DFT results

Crystal, Space group, Method, Result
LaNi2Cu4, I4/mmm, r2SCAN, second-order elastic constant C11 174 GPa; second-order elastic constant C12 126 GPa; second-order elastic constant C13 81.9 GPa; second-order elastic constant C33 219 GPa; second-order elastic constant C44 45.0 GPa; second-order elastic constant C66 58.9 GPa
C₁₂H₂₀Si₂, "C222₁, #20", r2SCAN+rVV10, second-order elastic constant C44 3.6 GPa; second-order elastic constant C55 3.6 GPa; second-order elastic constant C66 1.3 GPa
CaY₂Te₄, "P2/m, #10", r2SCAN+rVV10, second-order elastic constant C11 78.3 GPa; second-order elastic constant C12 18.6 GPa; second-order elastic constant C13 24.1 GPa; second-order elastic constant C22 76.2 GPa; second-order elastic constant C23 20.6 GPa; second-order elastic constant C33 54.0 GPa
CoMn₂Ti₃(PO₄)₆, "P1, #1", r2SCAN+U, second-order elastic constant C24 -0.3 GPa; second-order elastic constant C25 1.7 GPa; second-order elastic constant C26 -9.3 GPa; second-order elastic constant C34 -5.2 GPa; second-order elastic constant C35 -7.8 GPa; second-order elastic constant C36 -1.5 GPa
Hf3NiPd3As4, Pm, r2SCAN, second-order elastic constant C46 0.7 GPa
SrYRh₂Zn, "Imm2, #44", r2SCAN, second-order elastic constant C44 21.2 GPa; second-order elastic constant C55 27.8 GPa; second-order elastic constant C66 43.1 GPa
CaZnSnO₄, "Imma, #74", r2SCAN, second-order elastic constant C11 191 GPa; second-order elastic constant C12 75.4 GPa; second-order elastic constant C13 128 GPa; second-order elastic constant C22 243 GPa; second-order elastic constant C23 116 GPa; second-order elastic constant C33 148 GPa
Ca₃Cu₆Zn₂, "Im3̄m, #229", r2SCAN, second-order elastic constant C11 103 GPa; second-order elastic constant C12 49.0 GPa; second-order elastic constant C44 29.7 GPa